First-principles data

crystal, space group, system, functional, cubic forces at classical thermal displacements percent of harmonic, four phonon percent of heat carrying phonons scattering, tunnelling percent of conductivity
actinium oxybromide, P4/nmm, T = 600 K, r2SCAN, 20, 19, 6
Ba₂La₂CoTe₂O₁₂, R3̄, T = 600 K, r2SCAN+U, 21, 15, 30
α-titanium, P6₃/mmc, T = 600 K, r2SCAN, 21, 10, 3
Y₃GaS₆, Cmc2₁, T = 600 K, r2SCAN, 26, 8, 18
BaP₈, P1̄, T = 600 K, r2SCAN, 22, 10, 11
KNaNbOF5, Pna21, at 300 K, r2SCAN, 20, 17, 44
CaCuN, P4₂/mmc, T = 600 K, r2SCAN, 25, 30, 8
AgAuS₂, C2/m, T = 600 K, r2SCAN+rVV10, 28, 41, 9